According to WC, BaSrPtI [P2<sub>1</sub>/m, No. 11] (remark: doubtful: it includes the strain energy of another functional's geometry) has an enthalpy of mixing ΔH<sub>mix</sub> from the P21/m end members Sr<sub>2</sub>PtI and Ba<sub>2</sub>PtI of -12.11 meV/atom.